Computed values

Compound & Symmetry & System & Functional & Remark & Result \\
\hline
orthorhombic HfNb2C2 & No. 71 & - & HSEsol+SOC & - & theoretical band gap Eg 0.00 eV \\
BaSbO(BO3) & Pnma & N on O's site, site 8d at 0.21 0.51 0.39 & r2SCAN with HSE06 band edges & - & PL band width W(300 K) for electron capture by the 0 state 0.70 eV \\
tetragonal Sc3AgIn2 & No. 123 & - & DFT (r2SCAN) & - & net spin moment 0.00 μ_B/atom \\
KMo3Te3 & P63/m & - & r2SCAN+rVV10 & - & K 3p PDOS per atom integrated over occupied states 6.0; K 3p-band center vs. EF (occupied states) -15.17 eV; Mo 4d PDOS per atom integrated over occupied states 5.2; Mo 4d-band center vs. EF (occupied states) -3.17 eV; Te 5s PDOS per atom integrated over occupied states 1.8; Te 5s-band center vs. EF (occupied states) -12.06 eV \\
NbZnAl & Imma & - & DFT (r2SCAN) & - & second-order elastic constant C11 325 GPa; second-order elastic constant C12 80.2 GPa; second-order elastic constant C13 81.3 GPa; second-order elastic constant C22 313 GPa; second-order elastic constant C23 60.6 GPa; second-order elastic constant C33 324 GPa \\
CuSnAs2 & I-42d & - & SevenNet-0 (machine-learned potential) & - & elastic modulus C44 10.42 GPa; largest normal-mode wavenumber at the simulation cell's Brillouin-zone center 197.1 cm⁻¹; ν_VRH 0.433 \\
orthorhombic Y3Zn4Si4 & No. 71 & - & DFT (r2SCAN) & metallic, and in good metals electrons carry most of the heat & K/G 1.50; longitudinal wave velocity 5.84 km/s; shear-wave speed cs 3.47 km/s; Debye-averaged speed of sound 3.84 km/s; θ_Debye 434 K; minimum lattice contribution to the thermal conductivity 1.0 W m⁻¹ K⁻¹ \\
monoclinic BaSrSiS4 & No. 11 & - & an estimate of Ce³⁺'s light (r2SCAN+U ΔSCF and a learned potential's force constants) & - & predicted Stokes shift ΔS of the Ce³⁺ activator 0.51 eV; estimated FWHM of each of the two Ce³⁺ emission bands at room temperature 275 meV \\
monoclinic LaY3Se6 & No. 11 & - & r2SCAN+rVV10 & - & hole effective mass at 4° from [10−1] 0.27 m₀; effective hole mass parallel to b 1.1 m₀; hole effective mass at 5° from [101] 1.3 m₀ \\
monoclinic V(BF4)2 & No. 12 & - & r2SCAN+U+rVV10 & the magnetic order is undecided & net spin moment 0.27 μ_B/atom \\
tetragonal PdIn2 & No. 140 & - & OFR2 & - & density of states within about 0.4 eV of the Fermi energy 0.396 states/eV per atom \\
Hf2ZrMn9 & R-3m & - & DFT (r2SCAN) & metallic, and in good metals electrons carry most of the heat & K/G 1.08; longitudinal wave velocity 4.64 km/s; shear-wave speed cs 2.99 km/s; Debye-averaged speed of sound 3.28 km/s; θ_Debye 391 K; minimum lattice contribution to the thermal conductivity 0.95 W m⁻¹ K⁻¹ \\
tetragonal Sr2Fe2OSe2F2 & No. 139 & evaluated at temperature T = 600 K & DFT (r2SCAN) & - & cubic-to-harmonic force ratio in percent at classical thermal displacements 30; Γ_4ph as a percentage of Γ_total for heat-carrying phonons 24; Wigner coherence term as a percentage of total κL 14 \\
Cs6Au3HBr2 & C2/m & - & r2SCAN+rVV10 & - & average QTAIM charge of Cs 0.79 e; average QTAIM charge of Au -0.78 e; average QTAIM charge of H -0.77 e; average QTAIM charge of Br -0.83 e \\
orthorhombic lanthanum tantalate & - & (010) face, terminated by O over La, from the bulk band edges & DFT (r2SCAN) & - & conduction band minimum below the vacuum level 2.57 eV \\
tetragonal TiNi12Ga3 & No. 123 & - & DFT (r2SCAN) & - & Ga 4p PDOS per atom integrated over occupied states 2.5; Ga 4p-band center vs. EF (occupied states) -4.37 eV \\
monoclinic magnesium metasilicate (MgSiO3) & No. 12 & - & DFT (r2SCAN) & - & average electron effective mass 0.44 m₀ \\
Cd0.629Mg0.371Te & No. 216 & random-alloy phase & r2SCAN+rVV10 & - & enthalpy of mixing 2.1 meV per atom; Ω (regular solution model) 0.018 eV per shared site; crystallographic density Dx 5.04 g/cc; excess volume relative to Vegard's law -0.1 % \\
tetragonal Sr2Zn3As2O2 & No. 139 & - & DFT (r2SCAN) & - & electron Fröhlich parameter αe 0.961; polaron binding energy E_pol (electron) 30 meV; polaron mass for electrons 0.29 m₀; hole Fröhlich parameter αh 1.55; Eb (hole polaron) 48 meV \\
monoclinic Rb3Ag2SrF9 & No. 12 & - & hybrid DFT (HSE06) & - & theoretical smallest valence-to-conduction band separation at the same k-point 0.80 eV \\
La2GeI2 & R-3m & sheet, 2 layers & PET-MAD-S 1.6+D3(BJ) (machine-learned potential) & - & cleavage energy Ecl 0.20 J m-2 \\
cubic BaSrCoNiO6 & No. 216 & - & DFT-PBEsol & - & cell volume per atom 11.2 Å³ per atom \\
Pu3Br7Cl & P3m1 & - & r2SCAN+rVV10 & - & average QTAIM charge of Pu 1.81 e; average QTAIM charge of Br -0.67 e; average QTAIM charge of Cl -0.73 e \\
rhombohedral RbIn3Cr2O8(OH)6 & No. 166 & holes & r2SCAN with spin–orbit coupling & - & thermopower at room temperature for a doping level of 1e+18 cm⁻³ 579 μV/K; thermopower at room temperature for a doping level of 1e+19 cm⁻³ 381 μV/K; thermopower at room temperature for a doping level of 1e+20 cm⁻³ 186 μV/K; thermopower at room temperature for a doping level of 1e+21 cm⁻³ 25 μV/K \\